Ba$_{8}$RhPd$_{5}$ [I$\bar{4}$], point defect v$_{\mathrm{Pd}}^{0}$, 8g site at (0.12, 0.25, 0.62), under Pd-rich conditions | r2SCAN meta-GGA | formation energy: 0.9 eV
In$_{7}$AlSb$_{8}$ [F$\bar{4}$3m], point defect v$_{\mathrm{Sb}}^{0}$, 16e site (0.88, 0.88, 0.88), under Sb-rich conditions | r2SCAN+rVV10 | formation energy: 2.7 eV
Zn$_{4}$SSe$_{3}$ [P$\bar{4}$3m], point defect Zn$_{\mathrm{i}}^{0}$, vs. pure elements, 32 atoms/cell | r2SCAN meta-GGA | formation energy: 3.5 eV
Ba$_{8}$ZrTi$_{7}$O$_{24}$ [I4mm], point defect v$_{\mathrm{Ti}}^{0}$, Wyckoff position 4b (0, 0.5, 0.38), in the Ti-rich limit | r2SCAN meta-GGA | formation energy: 13.2 eV
Ca$_{2}$LaZn$_{4}$Si$_{4}$ [Immm], point defect v$_{\mathrm{Ca}}^{0}$, Ca-rich limit | r2SCAN meta-GGA | formation energy: 3.0 eV
IrCu$_{3}$ [P6$_{3}$/mmc], point defect v$_{\mathrm{Ir}}^{0}$, 24-atom cell, Cu-rich growth conditions | r2SCAN+SOC | formation energy: 1.0 eV
antifluorite magnesium germanide, point defect v$_{\mathrm{Mg}}^{0}$, Mg-rich limit | r2SCAN meta-GGA | formation energy: 1.6 eV
Cs$_{2}$SnSb$_{2}$ [C2/c], point defect v$_{\mathrm{Sb}}^{0}$, vs. pure elements, 30 atoms/cell | PET-OMat-S (machine-learned potential) | formation energy: 0.7 eV
La12Y3Sc [P4/mmm], neutral Y-on-La antisite (site 3 of 5), 32-atom cell, from the pure elements | r2SCAN meta-GGA | formation energy: 0.1 eV
TiTa$_{2}$NbCo$_{8}$ [Pmm2], point defect v$_{\mathrm{Co}}^{0}$ (site 1 of 4), vs. pure elements, 24 atoms/cell | r2SCAN+rVV10 (remark: doubtful: it includes the strain energy of another functional's geometry) | formation energy: 2.4 eV
Sr$_{5}$Si$_{2}$As [I4/mcm], point defect As$_{\mathrm{i}}^{0}$, vs. pure elements, 32 atoms/cell | r2SCAN+SOC (remark: doubtful: it includes the strain energy of another functional's geometry) | formation energy: -1.1 eV
Sr$_{2}$Zn$_{2}$As$_{3}$ [C2/m], point defect v$_{\mathrm{Sr}}^{0}$, 4i, frac. coords. 0.23 0 0.84, μ_Sr at the Sr-rich limit | r2SCAN meta-GGA | formation energy: 3.2 eV
CaMg$_{6}$VO$_{8}$ [P4/mmm], point defect Va$_{\mathrm{O}}^{0}$ (next to 5 Mg and 1 V), vs. pure elements, 32 atoms/cell | DFT (PBEsol) | formation energy: 6.2 eV
RhZn$_{13}$ [C2/m], point defect v$_{\mathrm{Zn}}^{0}$, 4i, frac. coords. 0.39 0 0.57, μ_Zn at the Zn-rich limit | r2SCAN meta-GGA | formation energy: 0.3 eV
MgBi4O8 [P-1], neutral Bi vacancy (site 2 of 3), 26-atom cell, from the pure elements | PET-OMat-S (machine-learned potential) | formation energy: 5.6 eV
Hf$_{4}$AuS$_{8}$ [I$\bar{4}$m2], point defect Au$_{\mathrm{Hf}}^{0}$, vs. pure elements, 26 atoms/cell | r2SCAN+rVV10 (remark: doubtful: it includes the strain energy of another functional's geometry) | formation energy: 5.0 eV